hexagonal Ni2Ge (space group #194), on the lattice of Pd2Ge; GGA-PBE; mean NN distance: 2.612 Å; mean first-shell distance at the Ni site: 2.802 Å
tetragonal WGeTi (space group #107); SevenNet-l3i5 (machine-learned potential); elastic constant C44: 81.26 GPa; Poisson's ratio (Hill): 0.342; longitudinal acoustic velocity (polycrystalline average): 5.226 km/s; transverse wave speed cT in a polycrystalline solid: 2.559 km/s; elastic Debye temperature θD: 342.1 K
tetragonal Ga2InP3 (space group #119); PET-OMAD-S (machine-learned potential); bulk elastic modulus: 72 GPa
monoclinic Ni2Ba2O5 (space group #5); r²SCAN; ρ_calc: 6.28 g/cm3; ΔE vs. competing phases: 98 meV/atom; E_coh per atom: 4.97 eV atom⁻¹
rhombohedral SnAgCl3 (space group #161); r2SCAN+rVV10; calculated electronic band gap: 3.41 eV
tetragonal FeCu2AgBa4O8 (space group #131); r2SCAN+U; maximum local magnetic moment: 3.88 μB; magnetisation μ0M: 0.00 T; energy gain of the FM state over the most stable alternative spin configuration: -70 meV per magnetic atom
triclinic Li2B3H11 (space group #1); GGA-PBE; volume: 10.8 A^3/atom
tetragonal Co6Fe3Pr2Si9 (space group #139); r²SCAN; formation enthalpy: -0.51 eV atom⁻¹